[r2SCAN+U+rVV10] thallium iron bromide (TlFe₂Br₆) in C2: ΔE_hull = 94 meV/atom, crystallographic density D_x = 4.27 g/cc, SOC-corrected formation energy = -0.683 eV/atom
[DFT-HSE06] YErO₂Se in P3m1 (remark: 4f levels left out): theoretical band gap E_g = 3.17 eV
[DFT-HSE06] Bi0.75Sb1.25S3 in Pnma, random alloy: theoretical band gap including spin-orbit coupling = 1.68 eV, theoretical direct band gap = 1.96 eV, theoretical bandgap bowing coefficient b = 0.15 eV, bowing parameter with spin-orbit coupling = 0.50 eV
[DFT-r2SCAN] Sc-In-Ga compound Sc₅In₂Ga₂ in Cmce: unsigned quadrupole coupling constant (QCC) of Ga = 11.0 MHz, highest NQR transition frequency for Ga = 6.09 MHz